First-principles data

Ba₂NdNbO₆ (space group No. 225), electrons in the conduction band by HSE => Seebeck coefficient at 300 K (doping 1e+18 per cm³) -663 μV/K, Seebeck coefficient at 300 K (doping 1e+19 per cm³) -465 μV/K, Seebeck coefficient at 300 K (doping 1e+20 per cm³) -267 μV/K, Seebeck coefficient at 300 K (doping 1e+21 per cm³) -82 μV/K
Mg₂Ga₂Se₅ (space group No. 164), electrons in the conduction band by HSE06+SOC => Seebeck coefficient at 300 K (doping 1e+18 per cm³) -261 μV/K, Seebeck coefficient at 300 K (doping 1e+19 per cm³) -100 μV/K, Seebeck coefficient at 300 K (doping 1e+20 per cm³) -25 μV/K